Simulation summary

[DFT-r2SCAN] 24R-SiC (space group R3m, #160): k²_max (thickness-shear mode) = 0.0 %, largest thin-film piezoelectric coefficient e_31,f = 0.03 C/m², (e_31,f²/ε)_max = 0.01 GPa